Computed values

According to r2SCAN+rVV10, a random alloy of ZnTeSe (Se fraction 0.244) (F-43m) has a mixing enthalpy of 13.5 meV/atom, an alloy interaction parameter of 0.147 eV per shared site, a crystal density of 5.65 g/cm³ and a relative excess volume V^E/V_Vegard of -0.1 %. According to DFT (r2SCAN), a random alloy of Ti2Ga0.5Sn0.5C (P63/mmc) has a mixing enthalpy of -22.3 meV/atom, an alloy interaction parameter of -0.358 eV per shared site, a crystal density of 5.90 g/cm³ and a relative excess volume V^E/V_Vegard of -0.1 %. At the DFT (r2SCAN) level, a random alloy of RuAl0.233Sc0.767 (Pm-3m) shows a mixing enthalpy of 14.4 meV/atom, an alloy interaction parameter of 0.161 eV per shared site, a crystal density of 7.56 g/cm³ and a relative excess volume V^E/V_Vegard of 0.2 %. At the DFT (r2SCAN) level, a random alloy of Pt0.75Pd0.25S (P4_2/m) shows a mixing enthalpy of -2.3 meV/atom, an alloy interaction parameter of -0.024 eV per shared site, a crystal density of 9.86 g/cm³ and a relative excess volume V^E/V_Vegard of 0.1 %.